Crystal	Symmetry	Theory	Theoretical Eg (insulating spin channel) [eV]
Cr1 Cu1 Fr2 Se4	Fddd	r2SCAN+rVV10	1.66